{"formula": "Sc5FePd4", "sg": "P4/mmm", "xc": "r2SCAN+rVV10", "V/N [Å³/atom]": 17.0}
{"formula": "Sr2InGaO5", "sg": "Cmc2_1, No. 36", "case": "conduction electrons", "xc": "HSE06 + spin-orbit coupling", "Seebeck coefficient at 300 K and a carrier concentration of 1e+18 cm⁻³ [uV/K]": -350, "Seebeck coefficient at 300 K and a carrier concentration of 1e+19 cm⁻³ [uV/K]": -166, "Seebeck coefficient at 300 K and a carrier concentration of 1e+20 cm⁻³ [uV/K]": -46}
{"formula": "Ni3Pd2Cu", "sg": "C2/m, No. 12", "xc": "r2SCAN + spin-orbit coupling", "spin contribution to the magnetization [T]": 0.44}
{"formula": "Fd-3m Bi2Ir2O7(110) on Pm-3m Ti3AlN(110)", "xc": "r2SCAN+rVV10", "work of separation [J m⁻²]": 6.06, "minimum distance across the interface d_min [angstrom]": 1.85}
{"formula": "Ti3NbC4", "sg": "R-3m, No. 166", "xc": "PBEsol", "lowest Γ-point phonon frequency excluding acoustic modes (imaginary reported as negative) [cm⁻¹]": 138.8, "e-ph resistivity at 300 K (I ∥ ab) [uOhm cm]": 20.78, "ρ_c (phonon-limited, 300 K) [uOhm cm]": 16.79, "electron-phonon coupling parameter": 0.421, "electron MFP at 300 K [nm]": 7.500}
{"formula": "SnSb4Te7", "sg": "P-3m1, No. 164", "case": "T/K = 300", "xc": "r2SCAN+rVV10", "50% quantile of the κ_L-weighted phonon frequency distribution for a 100 nm grain size [cm⁻¹]": 41, "90% quantile of the κ_L-weighted phonon frequency distribution for a 100 nm grain size [cm⁻¹]": 114}
{"formula": "C15 UMn2", "xc": "r2SCAN", "real relative permittivity (n² − k²) at 633 nm": -7.5, "imaginary permittivity ε″ at 633 nm": 29}
{"formula": "ScInSe2", "sg": "P-3m1", "case": "on the lattice of ScInTe2", "xc": "r2SCAN", "mean nearest-neighbour distance [angstrom]": 3.027, "average distance from the Se site to its 3 nearest neighbors [angstrom]": 2.841}
{"formula": "HgCd2Te2Se", "sg": "Cmc2_1, No. 36", "case": "nitrogen atom occupying a selenium lattice site", "xc": "HSE06", "(0/−1) level relative to the valence band maximum [eV]": 0.03, "(0/−1) level's depth below the conduction band minimum [eV]": 0.98}
{"formula": "Ca2NiRh3Si4", "sg": "P-4m2, No. 115", "xc": "r2SCAN", "mean Bader effective charge Q_B of Ca [e]": 1.41, "mean Bader effective charge Q_B of Ni [e]": -0.37, "mean Bader effective charge Q_B of Rh [e]": -1.43, "mean Bader effective charge Q_B of Si [e]": 0.46}
{"formula": "AlVWO6", "sg": "P-31c", "xc": "r2SCAN+U", "avg. Bader vol. (Al) [Å^3]": 3.1, "avg. Bader vol. (V) [Å^3]": 8.2, "avg. Bader vol. (W) [Å^3]": 8.4, "avg. Bader vol. (O) [Å^3]": 11.9}
{"formula": "BaAg2SiSe4", "sg": "I-42m, No. 121", "case": "hole transport", "xc": "r2SCAN + spin-orbit coupling", "remark": "The undoped crystal's own electrons and holes change the coefficient by 10 μV/K or more up to 10¹⁸ per cm³ at 900 K, and the second set's often at heavier doping and lower temperature too. Those values hang on the gap, and on giving electrons and holes the same relaxation time. r2SCAN usually makes a gap too narrow. HSE06 gives these bands a gap of 1.21 eV", "Seebeck coefficient at 300 K and a carrier concentration of 1e+18 cm⁻³ [uV/K]": 389, "Seebeck coefficient at 300 K and a carrier concentration of 1e+19 cm⁻³ [uV/K]": 199, "Seebeck coefficient at 300 K and a carrier concentration of 1e+20 cm⁻³ [uV/K]": 62}